Computed values

We ran MACE-MPA-0 (machine-learned potential) on Mg2Si (P4/nmm) and found that its conventional cell volume (Z = 2) is 119.6 Å³.

We ran PBEsol on Ni3Si5Sb (No. 156) and found that its cell volume V (Z = 1) is 131.1 Å³.

When Ag5Cu4 (No. 139) is calculated with HSE06, the unit-cell volume (18 atoms) is 275.0 Å³ and the volume per atom is 15.28 Å³.

We ran r²SCANh on Cu16Ga15AlTe16S16 (No. 1) and found that its unit-cell volume (64 atoms) is 1445 Å³.

When PbBi2Te4 (No. 119) is calculated with PBE, the unit cell volume is 519.6 Å³ and the number of atoms in the cell is 14.

When BeHg5Te6 (P3m1) is calculated with PBEsol, the volume of the conventional unit cell (12 atoms) is 389.6 Å³.

When LiYAl2 (P4/mmm) is calculated with r2SCAN, the unit cell volume (Z = 1) is 80.88 Å³.

We ran PBEsol on HfZr2CN2 (P-3m1) and found that its volume of the unit cell is 71.96 Å³ and its number of formula units Z is 1.

We ran Stillinger-Weber (force field) on Cd4ZnSe2Te3 (No. 160) and found that its unit-cell volume (hexagonal axes, 30 atoms) is 904.9 Å³ and its volume per atom is 30.16 Å³.

When Zr5PbSe8 (No. 12) is calculated with rVV10, the cell volume is 683.9 Å³ and the number of atoms in the cell is 28.

We ran PBE on InSc3AlN5 (R3m) and found that its unit-cell volume (hexagonal axes, 30 atoms) is 336.9 Å³.

We ran PET-MAD-S 1.6 (machine-learned potential) on Ir5Ge (No. 12) and found that its volume of the conventional unit cell is 171.1 Å³ and its number of atoms in the cell is 12.

We ran r2SCAN on YSeF (P4/nmm) and found that its volume of the conventional unit cell is 106.2 Å³ and its number of formula units Z is 2.

We ran LDA on TiTaN (No. 129) and found that its cell volume V (6 atoms) is 73.00 Å³.

We ran LDA on Ta3Nb3Ru2 (I4mm) and found that its volume of the unit cell is 259.3 Å³, its number of formula units Z is 2 and its volume per atom is 16.21 Å³.

We ran PBEsol on K2TiCl6 (P21/c) and found that its volume of the unit cell is 466.3 Å³ and its number of formula units Z is 2.